Compound & Space group & Functional & Electron density of states mass [m_e] & Effective density of conduction states at 300 K [per cm³] & Distance to the next conduction band [eV] & Hole mass [m_e] & Hole density of states mass [m_e] & Effective density of valence states at 300 K [per cm³] \\
\hline
AgLi$_{3}$S$_{6}$Zr$_{2}$ & C2/m & r2SCAN meta-GGA & 1.5 & 4.6e+19 & 0.34 & 0.86 & 2.0 & 7.2e+19 \\
C$_{12}$H$_{11}$BrN$_{2}$O & P$\bar{1}$ & r2SCAN+rVV10 & 6.3 & 4e+20 & 0.06 & 5.9 & 6.5 & 4.2e+20 \\